Calculated properties

Cs2H3AsSeO8 (space group P-1)
functional: DFT-HSE06
calculated E_g^dir: 6.14 eV
calculated E_gap with SO coupling: 6.08 eV

MgNi2Fe3Sb(PO4)6 (space group P1)
functional: DFT-HSE06
calculated E_g^dir: 1.67 eV
calculated E_gap with SO coupling: 1.66 eV

Ba4SnTe5 (space group I4/mmm)
functional: DFT-HSE06
calculated E_g^dir: 1.41 eV
calculated E_gap with SO coupling: 1.26 eV
calculated direct band gap with SOC: 1.26 eV

MnAl2VS5 (space group P2/m)
functional: DFT-HSE06
calculated E_g^dir: 2.01 eV

Ba2CmWO6 (space group C2/m)
functional: r²SCAN+U
calculated E_g^dir: 0.96 eV
calculated E_gap with SO coupling: 0.98 eV

Gd2Mn2O7 (space group Fd-3m)
functional: DFT-HSE06
calculated E_g^dir: 2.41 eV

Ca3SbBO3 (space group P63/mmc)
functional: DFT-HSE06
calculated E_g^dir: 3.23 eV
calculated E_gap with SO coupling: 2.72 eV

KPSeS2 (space group Immm)
functional: DFT-HSE06
calculated E_g^dir: 2.24 eV
calculated E_gap with SO coupling: 2.19 eV

Cu2CdI4 (space group P-42m)
functional: r²SCAN+rVV10
calculated E_g^dir: 1.54 eV
calculated E_gap with SO coupling: 1.39 eV

Ba7Nb(BO3)6 (space group R-3)
functional: DFT-HSE06
calculated E_g^dir: 2.19 eV

CsRb2GaO3 (space group C2/m)
functional: DFT-r2SCAN
calculated E_g^dir: 3.24 eV

Rb4ICl3 (space group I4/mmm)
functional: DFT-HSE06
calculated E_g^dir: 5.47 eV
calculated E_gap with SO coupling: 5.15 eV
calculated direct band gap with SOC: 5.17 eV

BaCaPdO3 (space group C2/m)
functional: DFT-r2SCAN
calculated E_g^dir: 1.05 eV

Ba2CeUO6 (space group I4/m)
functional: r²SCAN+U
calculated E_g^dir: 1.19 eV
calculated E_gap with SO coupling: 0.95 eV

FrTl3Cl4 (space group Cmmm)
functional: DFT-HSE06
calculated E_g^dir: 3.74 eV
calculated E_gap with SO coupling: 3.39 eV
calculated direct band gap with SOC: 3.43 eV

Tl2RhW3O12 (space group C2/m)
functional: DFT-HSE06
calculated E_g^dir: 1.54 eV

barium azide (Ba(N3)2) (space group P21/m)
functional: HSE06+D3
calculated E_g^dir: 5.12 eV

Pr2OCl3 (space group C2/m)
functional: r²SCAN+rVV10
remark: 4f levels left out
calculated E_g^dir: 1.38 eV

CuS2Br (space group P21/c)
functional: DFT-HSE06
calculated E_g^dir: 1.75 eV
calculated E_gap with SO coupling: 1.69 eV

AgPt2S4 (space group P2/m)
functional: GW (G0W0@r²SCAN)
calculated E_g^dir: 1.45 eV
Z_VBM: 0.74
QP renormalization factor Z_CBM: 0.76
calculated E_gap with SO coupling: 0.99 eV
calculated direct band gap with SOC: 1.46 eV

NiNCl2 (space group C2/m)
functional: r²SCAN+U+rVV10
calculated E_g^dir: 3.98 eV

KTlBr2 (space group P4/mmm)
functional: DFT-HSE06
calculated E_g^dir: 3.06 eV
calculated E_gap with SO coupling: 2.67 eV
calculated direct band gap with SOC: 2.67 eV

FePaV2O8 (space group Cm)
functional: DFT-HSE06
calculated E_g^dir: 2.00 eV
calculated E_gap with SO coupling: 1.86 eV

NiRe2O8·4H2O (space group P-1)
functional: DFT-HSE06
calculated E_g^dir: 4.84 eV
calculated E_gap with SO coupling: 4.68 eV

Li4SnP6O18 (space group P1)
functional: DFT-r2SCAN
calculated E_g^dir: 5.16 eV
calculated E_gap with SO coupling: 4.97 eV

LiCa2Mn2P3 (space group P63/mmc)
functional: DFT-HSE06
calculated E_g^dir: 2.33 eV

Rb3ErTm2Te6 (space group C2/m)
functional: DFT-HSE06
remark: 4f levels left out
calculated E_g^dir: 2.70 eV

K2PbF6 (space group P-3m1)
functional: r²SCAN0
calculated E_g^dir: 7.05 eV
ρ: 4.69 g/cc
energy relative to competing phases: -9 meV per atom

SrZnB2O5 (space group C2/c)
functional: r²SCANh
calculated E_g^dir: 5.75 eV
ρ: 4.36 g/cc
energy relative to competing phases: 44 meV per atom

LiFe2P3O10 (space group P21/m)
functional: r²SCAN+U
calculated E_g^dir: 3.35 eV

YbMnF6 (space group P-1)
functional: DFT-HSE06
calculated E_g^dir: 3.46 eV

HoAl3Cl12 (space group P3112)
functional: DFT-HSE06
remark: 4f levels left out
calculated E_g^dir: 5.76 eV